Computed values

Within a learned potential, harmonic, at constant volume, without any electrons' part, on a structure that the potential relaxed and DFT didn't, BaV2F12 (Fd-3) is found to have a MLIP harmonic CV(298 K) of 298 J/(mol K).
ScTiPt₂ (P2₁/m) was studied in PET-MAD, harmonic, at constant volume, on a structure that the potential relaxed and DFT didn't, where its MLIP harmonic CV(298 K) equals 94.4 J/(mol K).
Within a learned potential, harmonic, at constant volume, without any electrons' part, on a structure that the potential relaxed and DFT didn't, Li₂NiTiO₄ (P2/m) is found to have a MLIP harmonic CV(298 K) of 151.2 J/(mol K).
ZrVGe₂ (P4/nmm) was studied in PET-OMat, harmonic, at constant volume, on a structure that the potential relaxed and DFT didn't, where its MLIP harmonic CV(298 K) equals 92.8 J/(mol K).
Mg₃WP₄ (P3̄) was studied in PET-MAD, harmonic, at constant volume, on a structure that the potential relaxed and DFT didn't, where its MLIP harmonic CV(298 K) equals 174.4 J/(mol K).
Y₂ZrGeTe₆ (Fdd2) was studied in PET-MAD, harmonic, at constant volume, on a structure that the potential relaxed and DFT didn't, where its MLIP harmonic CV(298 K) equals 243 J/(mol K).
Within a learned potential, harmonic, at constant volume, without any electrons' part, on a structure that the potential relaxed and DFT didn't, Ca₃Pd₄Ge₄ (Immm) is found to have a MLIP harmonic CV(298 K) of 261 J/(mol K).
KCu₂Cl₄F (P1̄) was studied in PET-OMat, harmonic, at constant volume, on a structure that the potential relaxed and DFT didn't, where its MLIP harmonic CV(298 K) equals 186.4 J/(mol K).
Ag₂AlSn₃Ge₃ (Pmma) was studied in PET-MAD, harmonic, at constant volume, on a structure that the potential relaxed and DFT didn't, where its MLIP harmonic CV(298 K) equals 214.2 J/(mol K).
Within a learned potential, harmonic, at constant volume, without any electrons' part, on a structure that the potential relaxed and DFT didn't, SrCaAlGeO6 (F-43m) is found to have a MLIP harmonic CV(298 K) of 196 J/(mol K).
Within PET-MAD, harmonic, at constant volume, on a structure that the potential relaxed and DFT didn't, Sr₃O₂(SO₄) (P1̄) is found to have a MLIP harmonic CV(298 K) of 191 J/(mol K).
Within PET-OMat, harmonic, at constant volume, on a structure that the potential relaxed and DFT didn't, HfMn2C2 (P-421m) is found to have a MLIP harmonic CV(298 K) of 96.5 J/(mol K).
Cu2Hg2SiSe5 (P-4) was studied in PET-MAD, harmonic, at constant volume, on a structure that the potential relaxed and DFT didn't, where its MLIP harmonic CV(298 K) equals 236 J/(mol K).
TlHfSe₂ (P3̄m1) was studied in a learned potential, harmonic, at constant volume, without any electrons' part, on a structure that the potential relaxed and DFT didn't, where its MLIP harmonic CV(298 K) equals 96.4 J/(mol K).
Within a learned potential, harmonic, at constant volume, on a structure that the potential relaxed and DFT didn't, ZnB₂Se₄ (I4̄) is found to have a MLIP harmonic CV(298 K) of 143.5 J/(mol K).
InGaPb2 (P4/nmm) was studied in a learned potential, harmonic, at constant volume, without any electrons' part, on a structure that the potential relaxed and DFT didn't, where its MLIP harmonic CV(298 K) equals 98.8 J/(mol K).
HfTi₃O₅ (C2/m) was studied in PET-OMat, harmonic, at constant volume, on a structure that the potential relaxed and DFT didn't, where its MLIP harmonic CV(298 K) equals 176.4 J/(mol K).
Within a learned potential, harmonic, at constant volume, without any electrons' part, on a structure that the potential relaxed and DFT didn't, Ti₂GaN (P6₃/mmc) (element: Ga) is found to have a MLIP harmonic CV(298 K) of 80.0 J/(mol K).
Within PET-OMat, harmonic, at constant volume, on a structure that the potential relaxed and DFT didn't, CoTiW₂S₆ (Pmmn) is found to have a MLIP harmonic CV(298 K) of 216 J/(mol K).
Within a learned potential, harmonic, at constant volume, without any electrons' part, on a structure that the potential relaxed and DFT didn't, Zn₂Fe(PO₄)₂ (P3̄) is found to have a MLIP harmonic CV(298 K) of 217 J/(mol K).
Within a learned potential, harmonic, at constant volume, without any electrons' part, on a structure that the potential relaxed and DFT didn't, Y2CuGe3 (P6/mmm) is found to have a MLIP harmonic CV(298 K) of 141.6 J/(mol K).
Within PET-MAD, harmonic, at constant volume, on a structure that the potential relaxed and DFT didn't, Ti2Au5As2 (P21/m) is found to have a MLIP harmonic CV(298 K) of 215.1 J/(mol K).
Within a learned potential, harmonic, at constant volume, without any electrons' part, on a structure that the potential relaxed and DFT didn't, ScZr2Bi (Cmcm) is found to have a MLIP harmonic CV(298 K) of 95.6 J/(mol K).
Mg₂GaSbN₄ (Pc) was studied in a learned potential, harmonic, at constant volume, without any electrons' part, on a structure that the potential relaxed and DFT didn't, where its MLIP harmonic CV(298 K) equals 140.8 J/(mol K).
Within PET-MAD, harmonic, at constant volume, on a structure that the potential relaxed and DFT didn't, Pb₂ZrO₅ (P2₁/c) is found to have a MLIP harmonic CV(298 K) of 165.6 J/(mol K).
Nb₅TcNi₂B₆ (Cm) (element: Tc) was studied in a learned potential, harmonic, at constant volume, without any electrons' part, on a structure that the potential relaxed and DFT didn't, where its MLIP harmonic CV(298 K) equals 267 J/(mol K).
LaTi₄Pd₂ (Cmmm) was studied in a learned potential, harmonic, at constant volume, without any electrons' part, on a structure that the potential relaxed and DFT didn't, where its MLIP harmonic CV(298 K) equals 163.8 J/(mol K).
Within a learned potential, harmonic, at constant volume, on a structure that the potential relaxed and DFT didn't, HgZnGeS₄ (I4̄) is found to have a MLIP harmonic CV(298 K) of 156.1 J/(mol K).
Ba₂HfOS₃ (C2/m) was studied in PET-MAD, harmonic, at constant volume, on a structure that the potential relaxed and DFT didn't, where its MLIP harmonic CV(298 K) equals 159.6 J/(mol K).
LaHfO (Pmma) was studied in PET-MAD, harmonic, at constant volume, on a structure that the potential relaxed and DFT didn't, where its MLIP harmonic CV(298 K) equals 69.9 J/(mol K).
Na₂BaSiO₄ (I4̄2m) was studied in a learned potential, harmonic, at constant volume, without any electrons' part, on a structure that the potential relaxed and DFT didn't, where its MLIP harmonic CV(298 K) equals 151.2 J/(mol K).
CuIn₂Si₂N₅ (Cmc2₁) was studied in PET-MAD, harmonic, at constant volume, on a structure that the potential relaxed and DFT didn't, where its MLIP harmonic CV(298 K) equals 168 J/(mol K).